When Ba2Ga3Ge (Fmmm) is calculated with r²SCAN, the states at the Fermi level per eV per atom of its element (Ba 5d) is 0.45, the states at the Fermi level per eV per atom of its element (Ga 4s) is 0.003, the states at the Fermi level per eV per atom of its element (Ga 4p) is 0.26, the states at the Fermi level per eV per atom of its element (Ge 4s) is 0.003 and the states at the Fermi level per eV per atom of its element (Ge 4p) is 0.22.

When BaScIn2 (P4/mmm, no. 123) is calculated with r²SCAN, the states at the Fermi level per eV per atom of its element (Ba 5d) is 0.70, the states at the Fermi level per eV per atom of its element (Sc 3d) is 1.06, the states at the Fermi level per eV per atom of its element (In 5s) is 0.073 and the states at the Fermi level per eV per atom of its element (In 5p) is 0.44.

When Hf2ZrNiRh2Al3 (Amm2) is calculated with r²SCAN, the states at the Fermi level per eV per atom of its element (Hf 5d) is 0.54, the states at the Fermi level per eV per atom of its element (Zr 4d) is 0.62, the states at the Fermi level per eV per atom of its element (Ni 3d) is 0.39, the states at the Fermi level per eV per atom of its element (Rh 4d) is 0.40 and the states at the Fermi level per eV per atom of its element (Al 3p) is 0.38.

When Rh4In3Al (P4/mmm, no. 123) is calculated with r²SCAN, the states at the Fermi level per eV per atom of its element (Rh 4d) is 0.36, the states at the Fermi level per eV per atom of its element (In 5s) is 0.016, the states at the Fermi level per eV per atom of its element (In 5p) is 0.15 and the states at the Fermi level per eV per atom of its element (Al 3p) is 0.13.

We ran r²SCAN on Pd4CuAl (Cmmm, no. 65) and found that its states at the Fermi level per eV per atom of its element (Pd 4d) is 0.25, its states at the Fermi level per eV per atom of its element (Cu 3d) is 0.15 and its states at the Fermi level per eV per atom of its element (Al 3p) is 0.24.

We ran r²SCAN on CaYMg6 (Amm2, no. 38) and found that its states at the Fermi level per eV per atom of its element (Ca 3d) is 1.03 and its states at the Fermi level per eV per atom of its element (Y 4d) is 1.90.

When Ba2In6Sn (P-3m1) is calculated with r²SCAN, the states at the Fermi level per eV per atom of its element (Ba 5d) is 0.47, the states at the Fermi level per eV per atom of its element (In 5s) is 0.077, the states at the Fermi level per eV per atom of its element (In 5p) is 0.31, the states at the Fermi level per eV per atom of its element (Sn 5s) is 0.076 and the states at the Fermi level per eV per atom of its element (Sn 5p) is 0.20.

When Ta12Sn3Sb (Pmmm, no. 47) is calculated with r²SCAN, the states at the Fermi level per eV per atom of its element (Ta 5d) is 1.17, the states at the Fermi level per eV per atom of its element (Sn 5s) is 0.017, the states at the Fermi level per eV per atom of its element (Sn 5p) is 0.16, the states at the Fermi level per eV per atom of its element (Sb 5s) is 0.013 and the states at the Fermi level per eV per atom of its element (Sb 5p) is 0.10.

We ran r²SCAN on Li3CmAs2 (P-3m1) and found that its states at the Fermi level per eV per atom of its element (Cm 6d) is 0.037, its states at the Fermi level per eV per atom of its element (Cm 5f) is 0.001, its states at the Fermi level per eV per atom of its element (As 4s) is 0.00 and its states at the Fermi level per eV per atom of its element (As 4p) is 0.011.

We ran r²SCAN on CaRhB4 (Cmmm) and found that its states at the Fermi level per eV per atom of its element (Ca 3d) is 0.067, its states at the Fermi level per eV per atom of its element (Rh 4d) is 0.27 and its states at the Fermi level per eV per atom of its element (B 2p) is 0.094.

We ran r2SCAN+rVV10 on RbAg2ReBr8 (P-1, no. 2) and found that its states at the Fermi level per eV per atom of its element (Ag 4d) is 0.21, its states at the Fermi level per eV per atom of its element (Re 5d) is 0.47 and its states at the Fermi level per eV per atom of its element (Br 4p) is 0.21.

When LiPdIn2 (Fm-3m, no. 225) is calculated with r²SCAN, the states at the Fermi level per eV per atom of its element (Pd 4d) is 0.15, the states at the Fermi level per eV per atom of its element (In 5s) is 0.084 and the states at the Fermi level per eV per atom of its element (In 5p) is 0.30.

When Sr3Mg2Al7 (R-3m) is calculated with r²SCAN, the states at the Fermi level per eV per atom of its element (Sr 4d) is 0.47 and the states at the Fermi level per eV per atom of its element (Al 3p) is 0.36.

We ran r²SCAN on Hf3CrB7 (Cmcm, no. 63) and found that its states at the Fermi level per eV per atom of its element (Hf 5d) is 0.25, its states at the Fermi level per eV per atom of its element (Cr 3d) is 0.55 and its states at the Fermi level per eV per atom of its element (B 2p) is 0.046.

When ZrCoRhGa (F-43m) is calculated with r²SCAN, the states at the Fermi level per eV per atom of its element (Zr 4d) is 0.32, the states at the Fermi level per eV per atom of its element (Co 3d) is 0.24, the states at the Fermi level per eV per atom of its element (Rh 4d) is 0.29, the states at the Fermi level per eV per atom of its element (Ga 4s) is 0.017 and the states at the Fermi level per eV per atom of its element (Ga 4p) is 0.22.

We ran r²SCAN on Zr5Pb3P (P6_3/mcm, no. 193) and found that its states at the Fermi level per eV per atom of its element (Zr 4d) is 0.73, its states at the Fermi level per eV per atom of its element (Pb 6s) is 0.006, its states at the Fermi level per eV per atom of its element (Pb 6p) is 0.10 and its states at the Fermi level per eV per atom of its element (P 3p) is 0.15.

We ran r²SCAN on Sc8Fe2Pt (C2/m) and found that its states at the Fermi level per eV per atom of its element (Sc 3d) is 0.72, its states at the Fermi level per eV per atom of its element (Fe 3d) is 0.55 and its states at the Fermi level per eV per atom of its element (Pt 5d) is 0.085.

When Ta3Mo (P2_1/m, no. 11) is calculated with r²SCAN, the states at the Fermi level per eV per atom of its element (Ta 5d) is 0.80 and the states at the Fermi level per eV per atom of its element (Mo 4d) is 0.50.

When YPtP (P6_3/mmc, no. 194) is calculated with r²SCAN, the states at the Fermi level per eV per atom of its element (Y 4d) is 0.51, the states at the Fermi level per eV per atom of its element (Pt 5d) is 0.12 and the states at the Fermi level per eV per atom of its element (P 3p) is 0.13.

We ran r2SCAN+rVV10 on Zn2GaTe4 (I-42m, no. 121) and found that its states at the Fermi level per eV per atom of its element (Zn 3d) is 0.032, its states at the Fermi level per eV per atom of its element (Ga 4s) is 0.010, its states at the Fermi level per eV per atom of its element (Ga 4p) is 0.056, its states at the Fermi level per eV per atom of its element (Te 5s) is 0.012 and its states at the Fermi level per eV per atom of its element (Te 5p) is 0.86.

When Hf6PdSb2 (P-62m, no. 189) is calculated with r²SCAN, the states at the Fermi level per eV per atom of its element (Hf 5d) is 0.66, the states at the Fermi level per eV per atom of its element (Pd 4d) is 0.15, the states at the Fermi level per eV per atom of its element (Sb 5s) is 0.006 and the states at the Fermi level per eV per atom of its element (Sb 5p) is 0.052.

We ran r²SCAN on LaCe2Pd4Ge2Si2 (Immm, no. 71) and found that its states at the Fermi level per eV per atom of its element (La 5d) is 0.64, its states at the Fermi level per eV per atom of its element (La 4f) is 0.066, its states at the Fermi level per eV per atom of its element (Ce 5d) is 0.74, its states at the Fermi level per eV per atom of its element (Ce 4f) is 0.86, its states at the Fermi level per eV per atom of its element (Pd 4d) is 0.26 and its states at the Fermi level per eV per atom of its element (Ge 4s) is 0.016.

When Nb12In3Si (Pmmm) is calculated with r²SCAN, the states at the Fermi level per eV per atom of its element (Nb 4d) is 1.50, the states at the Fermi level per eV per atom of its element (In 5s) is 0.036, the states at the Fermi level per eV per atom of its element (In 5p) is 0.46 and the states at the Fermi level per eV per atom of its element (Si 3p) is 0.35.

When MnNi2InN (P4/mmm, no. 123) is calculated with r²SCAN, the states at the Fermi level per eV per atom of its element (Mn 3d) is 0.71, the states at the Fermi level per eV per atom of its element (Ni 3d) is 0.47, the states at the Fermi level per eV per atom of its element (In 5s) is 0.12, the states at the Fermi level per eV per atom of its element (In 5p) is 0.20 and the states at the Fermi level per eV per atom of its element (N 2p) is 0.16.